| formula | space group | system | method | remark | result |
|---|---|---|---|---|---|
| trigonal Bi₄SiTe₇ | P3̄m1 | - | r²SCAN+rVV10 | without spin-orbit coupling | theoretical band gap 0.76 eV |
| rhombohedral RhBO₃ | R3̄c | - | r²SCAN with spin–orbit coupling | The undoped crystal's own electrons and holes change the coefficient by 10 μV/K or more up to 10¹⁸ per cm³ at 900 K, and the second set's often at heavier doping and lower temperature too. Those values hang on the gap, and on giving electrons and holes the same relaxation time. r2SCAN usually makes a gap too narrow. HSE06 gives these bands a gap of 3.13 eV | undoped Seebeck coefficient (900 K) -418 μV/K |
| rhombohedral AuCsCl₆ | R3̄ | - | r²SCAN+D3(BJ)-ATM | doubtful | hole mass (harmonic mean over directions) 4.630 m_e |
| tetragonal CoTa₂ | I4/mcm | -2% equibiaxial strain in (001) | r²SCAN+SOC | - | density of states within about 0.2 eV of the Fermi level 0.815 states/eV per atom; energy relative to the unstrained cell 18.28 meV/atom; mean in-plane stress, positive in tension -9.786 GPa |
| tetragonal BiAgF₄ | P4/mmm | (100) slab, outermost layer half a layer of AgF₂, subsurface BiF₂, from the bulk band edges | r2SCAN | - | surface ionization energy 6.51 eV |
| rhombohedral Lu₂BaK₇B₁₅O₃₀ | R32 | - | HSE06 | - | theoretical band gap 6.16 eV |
| orthorhombic Rh₅BaAs₂ | Immm | - | r2SCAN | - | states at the Fermi level 0.45 per eV per atom |
| Bi3O4F | C2/m | - | r²SCAN+rVV10 | - | field gradient Vzz (F) -3.41 ×10²¹ V/m²; field gradient's asymmetry (F) 0.13 |
| orthorhombic Mo₅VTi₂N₄ | Pmm2 | neutral interstitial nitrogen, 24-atom supercell | r2SCAN | - | density of states within about 0.4 eV of the Fermi level 0.508 states/eV per atom |
| tetragonal GaRhSr | P4/nmm | - | AM05 | - | density of states within about 0.2 eV of the Fermi level 0.316 states/eV per atom |
| tetragonal TiZrBa₂N₄ | P4mm | - | r2SCAN | - | bulk over shear modulus 2.36; longitudinal sound speed 5.44 km/s; transverse sound speed 2.83 km/s; mean sound speed 3.17 km/s; Debye temperature 366 K; minimum lattice thermal conductivity 0.93 W/(m K) |
| monoclinic TiZrHf₂N₄ | C2/m | - | r2SCAN | - | lattice constant a 10.49 Å; lattice constant b 3.170 Å; lattice constant c 5.489 Å; density 10.20 g/cm³; mean distance to the nearest neighbour 2.205 Å; β of the conventional cell 99.95 ° |
| orthorhombic Cu₂Pt₃Fe | Cmmm | - | r2SCAN | - | states at the Fermi level per eV per atom of its element (Fe 3d) 0.42; states at the Fermi level per eV per atom of its element (Pt 5d) 0.30; states at the Fermi level per eV per atom of its element (Cu 3d) 0.16 |
| orthorhombic Sn₄OF₆ | P2₁2₁2₁ | - | r2SCAN | - | largest Pockels coefficient 1.25 pm/V; largest n3r 7.83 pm/V; largest n3r over the permittivity along the field 0.49 pm/V |
| tetragonal Pd₉BaGe₂ | I4₁/amd | - | r2SCAN | - | electrons per atom (filled shells, Ba 5p) 6.0; band centre from the Fermi level (filled shells, Ba 5p) -13.03 eV; electrons per atom (filled shells, Pd 4d) 9.4; band centre from the Fermi level (filled shells, Pd 4d) -2.72 eV; electrons per atom (filled shells, Ge 4s) 1.5; band centre from the Fermi level (filled shells, Ge 4s) -9.17 eV |
| tetragonal Fe₄NbZr₃ | P4/mmm | - | r2SCAN | - | largest spin moment within a sphere 1.67 μB |
| I4/mmm TaNi2(001) on R3m BaTiO3(11-20) | - | - | r²SCAN+rVV10 | this method failed a lab check: work of separation | work of separation 1.57 J/m² |
| monoclinic Ta₂ThO₇ | C2/m | - | DD-r²SCANH with spin-orbit coupling | - | theoretical band gap 4.91 eV |
| monoclinic CuGeSiP₃ | Cm | - | HSE06 with spin–orbit coupling | - | undoped conductivity over relaxation time (300 K) 0.0023 ×10¹⁸ per Ω m s; undoped conductivity over relaxation time (600 K) 0.26 ×10¹⁸ per Ω m s; undoped conductivity over relaxation time (900 K) 1.6 ×10¹⁸ per Ω m s |
| rhombohedral potassium peroxodicarbonate (KCO₃) | R3̄c | - | SevenNet-l3i5 (machine-learned potential) | - | formation energy -1.47 eV per atom |
| LaY3Mg2 | P4/mmm | - | r2SCAN | - | theoretical band gap 0.00 eV |
| Sr3LaMn4O12 | P-42m | - | r²SCAN+U | - | states at the Fermi level 0.10 per eV per atom |
| monoclinic ZnRh₂Sc₂ | C2/c | - | r2SCAN | - | bulk modulus 114 GPa |
| monoclinic gadolinium disilicate (Gd₂Si₂O₇) | C2/m | - | PBEsol | - | bulk modulus 137 GPa |
| monoclinic Y₆As₅F | C2/m | - | r2SCAN | - | field gradient Vzz (F) -0.21 ×10²¹ V/m²; field gradient's asymmetry (F) 0.38 |
| monoclinic Ti₄CrS₈ | C2/m | - | r2SCAN | - | elastic constant (C11) 85.7 GPa; elastic constant (C12) 26.8 GPa; elastic constant (C13) 24.3 GPa; elastic constant (C22) 153 GPa; elastic constant (C23) 34.4 GPa; elastic constant (C33) 158 GPa |
| YBiIn2O6 | P31m | - | r²SCAN+rVV10 | - | density 7.19 g/cm³; energy above competing phases 47 meV/atom; cohesive energy 5.16 eV/atom |
| monoclinic Rb₅Br₂Cl₃ | C2/m | - | HSE06 | - | theoretical least direct gap 5.66 eV; theoretical band gap with spin-orbit coupling 5.58 eV |
| monoclinic CoPbKCl₅ | C2/c | - | r²SCAN+U+rVV10 | - | energy above hull 69 meV/atom; density 3.34 g/cm³; formation energy with spin-orbit coupling -1.386 eV/atom |
| monoclinic Y₂CBrCl | Cm | ordered, space group Cm | r²SCAN+D3(BJ) | - | volume 22.8 Å³ per atom |
| monoclinic magnesium metaborate (MgB₂O₄) | C2/c | - | HSEsol | - | theoretical least direct gap 9.10 eV; density 3.40 g/cm³; energy above competing phases 16 meV/atom |
| La3PtTe2 | I4/mmm | - | r²SCAN+rVV10 | - | magnetisation 0.012 T; spin polarisation at Fermi level 6 % |